When Ti3O (titanium oxide) [P-31c, #163] is calculated with PBE, the total magnetic moment is 0.00 μB per formula unit.
We ran r2SCAN on Pr2ZnSb4 (praseodymium zinc antimonide) [P-4m2, #115] (remark: 4f moments left out) and found that its total magnetic moment is 0.00 μB per formula unit.
We ran r2SCAN on SrLaCuN2 (strontium lanthanum copper nitride) [Cmce, #64] and found that its total magnetic moment is 0.00 μB per formula unit.
When Mn4Ni3Cu3Si2 (manganese nickel copper silicide) [C2/m, #12] is calculated with r2SCAN, the total magnetic moment is 0.00 μB per formula unit.
When intermetallic Fe3Sn [P6_3/mmc, #194] is calculated with r2SCAN, the total magnetic moment is 7.58 μB per formula unit.
We ran rev-vdW-DF2 on La12Cu5Si3BSe12S16 [P1, #1] and found that its total magnetic moment is 0.00 μB per formula unit.
We ran r2SCAN on intermetallic Hf3Os4Ga [Im-3m, #229] and found that its total magnetic moment is 0.00 μB per formula unit.
We ran PBEsol on Mn2V2Cr3Ru [Pmmm] (remark: doubtful; another spin order may be lower) and found that its total magnetic moment is 1.76 μB per formula unit.